Calculated properties

formula  space group  functional  result
V4C3 (vanadium carbide)  Cmmm  r2SCAN  intraband plasma energy at the r2SCAN level 3.95 eV; ρ(300 K) for 8 nm × 8 nm wire from r2SCAN 26.9 uOhm cm; Ziman resistivity ρ_e-ph at T = 77 K (r²SCAN) 1.86 uOhm cm; r2SCAN Drude scattering time τ at 300 K 10.6 fs; phonon-limited (1/ρ)(dρ/dT) at T = 300 K from r2SCAN 0.463 % per K; ratio of the largest to the smallest principal resistivity calculated with r2SCAN 2.22
Nb2Se  C2/m  r2SCAN  intraband plasma energy at the r2SCAN level 2.45 eV; ρ(300 K) for 8 nm × 8 nm wire from r2SCAN 110.2 uOhm cm; Ziman resistivity ρ_e-ph at T = 77 K (r²SCAN) 16.43 uOhm cm; r2SCAN Drude scattering time τ at 300 K 7.4 fs; phonon-limited (1/ρ)(dρ/dT) at T = 300 K from r2SCAN 0.364 % per K; ratio of the largest to the smallest principal resistivity calculated with r2SCAN 1.58
HoNi2B  P6422  r2SCAN  intraband plasma energy at the r2SCAN level 2.01 eV; ρ(300 K) for 8 nm × 8 nm wire from r2SCAN 57.4 uOhm cm; phonon-limited electrical resistivity at 77 K from the Ziman formula 8.71 uOhm cm; r2SCAN Drude scattering time τ at 300 K 21.2 fs; phonon-limited (1/ρ)(dρ/dT) at T = 300 K from r2SCAN 0.386 % per K; ratio of the largest to the smallest principal resistivity calculated with r2SCAN 1.86